{"compound": "manganous chloride", "space_group": "#125", "method": "optB88-vdW", "net moment per formula unit [μB]": 0.00}
{"compound": "BeCeRbSe₃", "space_group": "#11", "method": "r2SCAN+rVV10", "net moment per formula unit [μB]": 1.00}
{"compound": "GeBrF", "space_group": "Pnma", "method": "r2SCAN+rVV10", "net moment per formula unit [μB]": 0.00}
{"compound": "TlBa", "space_group": "#221", "method": "r²SCAN", "net moment per formula unit [μB]": 0.00}
{"compound": "LuNi4In", "space_group": "F-43m", "method": "r²SCAN", "net moment per formula unit [μB]": 0.00}
{"compound": "Cs2Si2Te2S3", "space_group": "P213", "method": "r2SCAN+rVV10", "net moment per formula unit [μB]": 0.00}
{"compound": "Ag₄₇SbS₂₄", "space_group": "#38", "method": "r2SCANh", "net moment per formula unit [μB]": 0.00}
{"compound": "Pd₄Ni₂Co₆Fe₃", "space_group": "#1", "method": "HSE", "remark": "another spin order may be lower", "net moment per formula unit [μB]": 24.57}
{"compound": "Re₂V₂STe₇", "space_group": "#156", "method": "r²SCAN", "remark": "another spin order may be lower", "net moment per formula unit [μB]": 3.84}
{"compound": "ZnSCl₂", "space_group": "#146", "method": "r²SCAN", "net moment per formula unit [μB]": 0.00}
{"compound": "NiSr₂BaS₂O₂", "space_group": "#1", "method": "r²SCAN", "remark": "another spin order may be lower", "net moment per formula unit [μB]": 2.0}
{"compound": "YIrCu", "space_group": "Imma", "method": "MS2", "net moment per formula unit [μB]": 0.00}